{"compound": "Sr3Cu4As4", "space_group": "#164", "method": "r²SCAN", "real part of the relative permittivity at 633 nm": 12, "optical dielectric constant (imaginary part, 633 nm)": 8.4}
{"compound": "HgCd2Se2S", "space_group": "#36", "system": "at 300 K", "method": "r2SCAN+rVV10", "50% thermal conductivity accumulation frequency at 100 nm grain size [cm⁻¹]": 37, "90% thermal conductivity accumulation frequency at 100 nm grain size [cm⁻¹]": 97}
{"compound": "YIrB", "space_group": "#187", "method": "r²SCAN", "11 component of the elastic stiffness tensor in Voigt notation [GPa]": 239, "12 component of the elastic stiffness tensor in Voigt notation [GPa]": 175, "13 component of the elastic stiffness tensor in Voigt notation [GPa]": 111, "33 component of the elastic stiffness tensor in Voigt notation [GPa]": 173, "44 component of the elastic stiffness tensor in Voigt notation [GPa]": 36.2}
{"compound": "SrSb2O6 (strontium metaantimonate)", "space_group": "#193", "system": "at 600 K", "method": "r²SCAN", "cubic anharmonic force as a percentage of the harmonic force at classical thermal displacements": 19, "percent 4-phonon contribution to τ⁻¹ of heat-carrying phonons": 8, "Wigner coherence term as a percentage of total κ_L": 7}
{"compound": "La4Bi2PTe", "space_group": "P2/m", "method": "r2SCAN+rVV10", "11 component of the elastic stiffness tensor in Voigt notation [GPa]": 104, "12 component of the elastic stiffness tensor in Voigt notation [GPa]": 32.2, "13 component of the elastic stiffness tensor in Voigt notation [GPa]": 46.1, "22 component of the elastic stiffness tensor in Voigt notation [GPa]": 105, "23 component of the elastic stiffness tensor in Voigt notation [GPa]": 46.5, "33 component of the elastic stiffness tensor in Voigt notation [GPa]": 90.8}
{"compound": "MnP-type PdSi", "space_group": "Pnma", "system": "-2.4% biaxial strain in the (100) plane", "method": "LAK", "density of states N(E) averaged over approximately E_F ± 0.2 eV [states/eV per atom]": 0.261}
{"compound": "PtNO2F6", "space_group": "Cmmm", "method": "r2SCAN+rVV10", "net magnetic moment μ [Bohr magnetons per atom]": 0.10}
{"compound": "C16H14ClNO3S", "space_group": "#1", "method": "r²SCAN", "r²SCAN bandgap excluding SOC [eV]": 2.61}
{"compound": "TiNiP", "space_group": "#62", "method": "r²SCAN", "superconducting gap Δ [meV]": 0.051, "London penetration depth λ_L [nm]": 110, "ξ [nm]": 570, "electronic specific heat coefficient γ including electron-phonon enhancement [mJ/(K² mol of formula units)]": 6.0, "spin-summed density of states at the Fermi energy [per eV per atom]": 0.62, "unscreened plasma energy ħω_pl [eV]": 2.2}
{"compound": "NbIrCo", "space_group": "P63/mmc", "system": "+1.2% uniaxial strain along [11-20]", "method": "LDA", "V/N [A^3/atom]": 13.4}
{"compound": "Hf2TiTe6", "space_group": "#164", "method": "optB88-vdW", "remark": "doubtful: it includes the strain energy of another functional's geometry", "enthalpy of formation [eV per atom]": -0.79}
{"compound": "AgMgPt2O6", "space_group": "#65", "system": "at 300 K", "method": "r²SCAN", "median heat-carrier MFP [nm]": 59, "v_median of heat-carrying phonons [km/s]": 2.9, "median heat-carrier lifetime [ps]": 19}
{"compound": "Ta6MoPt", "space_group": "#139", "method": "r²SCAN", "density of states at the Fermi level [per eV per atom]": 0.56}
{"compound": "CrPdAu2", "space_group": "#123", "method": "r²SCAN", "lattice parameter along the a axis [angstrom]": 4.020, "unit-cell edge length c [angstrom]": 4.006}
{"compound": "RbC2O2", "space_group": "#12", "method": "r²SCAN", "remark": "doubtful: it relaxed to a cell whose proportions differ from the given one's by over 8%", "static dielectric constant κ": 5.5}
{"compound": "Zn7S5Te2", "space_group": "P1", "system": "Sb substituting for S (site 3 of 5), 1 in 10", "method": "GGA-PBEsol", "computed largest gap near E_F [eV]": 0.878, "computed gap between the highest occupied and lowest unoccupied levels [eV]": 0.000}
{"compound": "Rb3HgPd2F9", "space_group": "#164", "method": "r²SCAN", "net magnetic moment μ [Bohr magnetons per atom]": 0.00}
{"compound": "wulfenite (PbMoO4)", "space_group": "I41/a", "system": "at 300 K", "method": "r²SCAN", "grain-interior phonon thermal conductivity parallel to a at 100 nm grain size [W/(m K)]": 1.3, "intragrain lattice thermal conductivity along b for a grain size of 100 nm [W/(m K)]": 1.3, "intragranular κ_lat along the c axis (grain size 100 nm) [W/(m K)]": 1.1}
{"compound": "Tl8Bi", "space_group": "#139", "method": "r²SCAN", "real part of the relative permittivity at 633 nm": -18, "optical dielectric constant (imaginary part, 633 nm)": 21}
{"compound": "VRuRh", "space_group": "#194", "method": "r²SCAN", "L* (CIELAB colour)": 87, "redness (a*)": 1, "CIE b*": -1, "CIELAB chroma C*": 1}
{"compound": "MnPt7", "space_group": "Fm-3m", "system": "(100) surface, ending in MnPt3 over 4 Pt and, on the other side, ending in 4 Pt over MnPt3", "method": "r²SCAN", "mean E_surf [J m-2]": 2.09, "mean direction-averaged surface stress (tensile positive) [N/m]": 2.9}
{"compound": "Sr2MnPd3Sn4", "space_group": "#115", "method": "r²SCAN", "PDOS(E_F) of strontium 4d orbitals per eV per atom of Sr": 0.40, "PDOS(E_F) of manganese 3d orbitals per eV per atom of Mn": 0.50, "PDOS(E_F) of palladium 4d orbitals per eV per atom of Pd": 0.28, "PDOS(E_F) of tin 5s orbitals per eV per atom of Sn": 0.059, "PDOS(E_F) of tin 5p orbitals per eV per atom of Sn": 0.54}
{"compound": "Tl3LaSm2S6", "space_group": "#12", "method": "HSE06", "remark": "4f levels left out", "computed bandgap energy [eV]": 2.32}
{"compound": "Ba2MgSb2", "space_group": "#72", "system": "at 600 K", "method": "r2SCAN+rVV10", "grain-interior phonon thermal conductivity parallel to a at 100 nm grain size [W/(m K)]": 0.53, "intragrain lattice thermal conductivity along b for a grain size of 100 nm [W/(m K)]": 0.51, "intragranular κ_lat along the c axis (grain size 100 nm) [W/(m K)]": 0.87}
{"compound": "KCoUN3", "space_group": "#11", "method": "r²SCAN", "energy above the hull (EAH) [meV atom⁻¹]": 79, "atomization energy per atom [eV per atom]": 5.01, "mass density [g/cm^3]": 6.18, "formation energy with SOC [eV per atom]": -0.809}
{"compound": "Tb2Sn2O7 (terbium tin oxide)", "space_group": "#227", "system": "at 600 K", "method": "r²SCAN", "phonon frequency at which cumulative κ_lat reaches 50% of the total [cm⁻¹]": 49, "phonon frequency at which cumulative κ_lat reaches 90% of the total [cm⁻¹]": 253}
{"compound": "Zr2Co2Al", "space_group": "#71", "method": "r2SCAN+rVV10", "V/N [A^3/atom]": 15.7}
{"compound": "CaPdBN", "space_group": "#129", "system": "holes", "method": "r2SCAN with spin–orbit coupling", "remark": "The undoped crystal's own electrons and holes change the coefficient by 10 μV/K or more up to 10²⁰ per cm³ at 300 K, up to 10²¹ at 600 K and up to 10²¹ at 900 K, and the second set's often at heavier doping and lower temperature too. Those values, of which some even have their sign reversed, hang on the overlap, and on giving electrons and holes the same relaxation time. r2SCAN can close a real gap. HSE06 gives these bands no gap", "peak τ-scaled power factor σS²/τ at 300 K [×10¹⁰ W/(m K² s)]": 12, "peak τ-scaled power factor σS²/τ at 600 K [×10¹⁰ W/(m K² s)]": 32, "peak τ-scaled power factor σS²/τ at 900 K [×10¹⁰ W/(m K² s)]": 37}
{"compound": "NaBeB3O6", "space_group": "#33", "system": "(110)-oriented surface, O termination above Na, from the bulk band edges", "method": "HSE06", "VBM depth below vacuum [eV]": 8.69}
{"compound": "BaBiO3(010) [C2/m] contacted by WSi2(101) [I4/mmm]", "method": "r2SCAN+rVV10 with HSE06 band edges", "remark": "this method failed a lab check: a barrier's change between two metals on one substrate", "Φ_Bn [eV]": -0.104, "Φ_Bp [eV]": 0.692}
{"compound": "HfCuAl", "space_group": "#44", "method": "r²SCAN", "interband contribution to ε_2 at 0.5 eV": 30, "interband contribution to ε_2 at 0.75 eV": 30, "interband contribution to ε_2 at 1 eV": 35, "interband contribution to ε_2 at 1.25 eV": 27, "interband contribution to ε_2 at 1.5 eV": 18, "interband contribution to ε_2 at 2 eV": 14}
{"compound": "La3CeNd2N6", "space_group": "#12", "method": "r²SCAN", "interband ε_2 averaged over 800–2500 nm": 4.9}